DFT results

Crystal  Symmetry  System  Functional  Result
VPd₂Zn  #123  -  r2SCAN  product of resistivity and electron mean free path in the ab plane 10.09 10⁻¹⁶ Ω m²; out-of-plane (c-axis) ρλ product 10.39 10⁻¹⁶ Ω m²
(NH₄)₂PtCl₆(111)  #225  -  r²SCAN+rVV10  surface ionisation energy 7.03 eV
In2GeO2  I4/mmm  -  r2SCAN  D_calc 6.764 g/cm3; mean nearest-neighbour distance 2.397 Å; lattice parameter a 3.820 Å; lattice parameter c 11.24 Å; ⟨d⟩ from the In site to its 4 NNs 2.195 Å
HfCo₆Si₄  #187  -  r2SCAN  ρ × λ (worst axis) 35.2 ×10⁻¹⁶ Ω m²
MgCd₂HgS₄  #156  -  r2SCAN  calculated E_g (direct) 1.217 eV
Ac₂SiI₂  #166  T = 300 K  r²SCAN+rVV10  cutoff frequency for 50% of the phonon heat transport in 100 nm grains 40 cm⁻¹; cutoff frequency for 90% of the phonon heat transport in 100 nm grains 98 cm⁻¹
Sc4Te5  C2/m  (31-2) surface  r2SCAN  E_surf 0.35 J/m^2
delafossite PtCoO₂(0001) deposited on cubic V₃Ge(100)  -  -  r²SCAN+rVV10  W_sep 6.31 J/m^2; smallest cross-interface atomic separation 2.49 Å; work function difference (film minus the substrate) 1.07 eV
K₂PtCl₄  #123  conduction electrons  HSE06 + spin-orbit coupling  absolute Seebeck coefficient S(T = 600 K) at doping level N = 1e+18 cm⁻³ -622 uV/K; absolute Seebeck coefficient S(T = 600 K) at doping level N = 1e+19 cm⁻³ -424 uV/K; absolute Seebeck coefficient S(T = 600 K) at doping level N = 1e+20 cm⁻³ -233 uV/K; absolute Seebeck coefficient S(T = 600 K) at doping level N = 1e+21 cm⁻³ -80 uV/K
tetragonal Hf₃Te₂(001) deposited on rhombohedral Zr₃O(101̄1)  -  -  r²SCAN+rVV10  W_sep 1.45 J/m^2; smallest cross-interface atomic separation 2.70 Å; work function difference (film minus the substrate) 0.86 eV
TiFeZn  I4mm  -  r2SCAN  EFG tensor eigenvalue V_zz for Ti 1.50 ×10²¹ V/m²; EFG asymmetry parameter η at the Ti site 0.00; unsigned quadrupole coupling constant (QCC) of Ti 8.96 MHz; highest nuclear quadrupole resonance frequency of titanium 1.92 MHz; EFG tensor eigenvalue V_zz for Fe 0.51 ×10²¹ V/m²; EFG asymmetry parameter η at the Fe site 0.00
Cr₂VI₆  #12  -  r²SCAN+U+rVV10  closest Cr–I contact distance 2.78 Å; closest V–I contact distance 2.83 Å